iridium copper germanide IrCuGe2 (#58) by DFT-PBEsol → conventional cell volume 124.8 Å³, number of atoms in the cell 8
Y2PtPd intermetallic (#225) by DFT (r2SCAN) → conventional cell volume (16 atoms) 339.2 Å³